Calculated properties

Calculations on sulphotsumoite (Bi₃Te₂S) with r2SCAN+rVV10 yield a net moment per formula unit of 0.00 μB. Calculations on Ca₂Hf₅O₁₂ [P1̄] with DFT (PBE) yield a net moment per formula unit of 0.00 μB.